Computed values

Compound  Symmetry  Theory  Cell volume V (hexagonal axes) [Å³]  Number of formula units Z
NaSbTe2  R3m  PET-OMat-S (machine-learned potential)  395.1  3